Li4CaCdGe2 (R-3m)
functional: SevenNet-0 (machine-learned potential)
lowest Γ-point phonon frequency excluding acoustic modes (imaginary reported as negative): -41.57 cm-1

HfZr3Al2C2 (hafnium zirconium aluminum carbide) (P3m1, trigonal)
functional: DFT-PBEsol
lowest Γ-point phonon frequency excluding acoustic modes (imaginary reported as negative): 63.25 cm-1
phonon-limited basal-plane resistivity at room temperature: 13.62 μΩ cm
ρ_ph(300 K) along c: 57.36 μΩ cm
λ_e-ph: 0.230
mean free path of electrons at room temperature: 10.80 nm

WMoN (tungsten molybdenum nitride) (R3m, rhombohedral)
functional: PET-OMat-S (machine-learned potential)
lowest Γ-point phonon frequency excluding acoustic modes (imaginary reported as negative): 140.9 cm-1

Ta3MoC2 (tantalum molybdenum carbide) (P3m1, trigonal)
functional: PET-MAD-S 1.6 (machine-learned potential)
lowest Γ-point phonon frequency excluding acoustic modes (imaginary reported as negative): 49.87 cm-1

CSi3 (P3m1, trigonal)
functional: DFT-PBE
lowest Γ-point phonon frequency excluding acoustic modes (imaginary reported as negative): 135.5 cm-1

PbCdSe2 (lead cadmium selenide) (R-3m, rhombohedral)
functional: PET-OMat-S (machine-learned potential)
lowest Γ-point phonon frequency excluding acoustic modes (imaginary reported as negative): 45.21 cm-1

calcium cyanamide (R-3m, rhombohedral), [0001] axis strained uniaxially by +4.5%
functional: DFT-PBEsol
lowest Γ-point phonon frequency excluding acoustic modes (imaginary reported as negative): 229.3 cm-1
direction-averaged lattice contribution to the thermal conductivity at room temperature: 18.56 W/m-K
κ_L (⊥ c, 300 K): 16.87 W/m-K
κ_L along the c axis at room temperature: 21.94 W/m-K
average κ_L at room temperature (isotopically pure): 18.87 W/m-K

HfZr3S8 (hafnium zirconium sulfide) (C222, orthorhombic)
functional: DFT (LDA)
lowest Γ-point phonon frequency excluding acoustic modes (imaginary reported as negative): 30.47 cm-1

Ge2BiSb3Se8 (C222, orthorhombic)
functional: PET-MAD-S 1.6 (machine-learned potential)
lowest Γ-point phonon frequency excluding acoustic modes (imaginary reported as negative): -144.9 cm-1

beta-silicon carbide, -0.5% equibiaxial strain in (001)
functional: DFT-PBEsol
lowest Γ-point phonon frequency excluding acoustic modes (imaginary reported as negative): 793.1 cm-1

TaVSi (tantalum vanadium silicide) (P3m1, trigonal)
functional: DFT-PBEsol
lowest Γ-point phonon frequency excluding acoustic modes (imaginary reported as negative): 143.5 cm-1

ScAl2N3 (I-4m2)
functional: DFT (LDA)
lowest Γ-point phonon frequency excluding acoustic modes (imaginary reported as negative): 211.4 cm-1
average electronic part of the relative permittivity: 5.461
orientationally averaged refractive index in the long-wavelength limit: 2.337
n_e − n_o: 0.032

ScInYN3 (P3m1)
functional: DFT-PBEsol
lowest Γ-point phonon frequency excluding acoustic modes (imaginary reported as negative): 104.1 cm-1
direction-averaged lattice contribution to the thermal conductivity at room temperature: 8.598 W/m-K
κ_L (⊥ c, 300 K): 9.451 W/m-K
κ_L along the c axis at room temperature: 6.891 W/m-K
average κ_L at room temperature (isotopically pure): 8.602 W/m-K
average electronic part of the relative permittivity: 9.399

Ti-Ta-W compound TiTaW2 (P4/mmm, tetragonal)
functional: DFT (r2SCAN)
lowest Γ-point phonon frequency excluding acoustic modes (imaginary reported as negative): 114.5 cm-1
phonon-limited basal-plane resistivity at room temperature: 14.25 μΩ cm
ρ_ph(300 K) along c: 13.28 μΩ cm
λ_e-ph: 0.795
mean free path of electrons at room temperature: 4.078 nm

In2AlP2As (I-4m2, tetragonal)
functional: DFT-PBEsol
lowest Γ-point phonon frequency excluding acoustic modes (imaginary reported as negative): 55.35 cm-1
direction-averaged lattice contribution to the thermal conductivity at room temperature: 18.12 W/m-K
κ_L (⊥ c, 300 K): 21.53 W/m-K
average κ_L at room temperature (isotopically pure): 18.14 W/m-K

α-hafnium
functional: DFT-PBE
lowest Γ-point phonon frequency excluding acoustic modes (imaginary reported as negative): 80.88 cm-1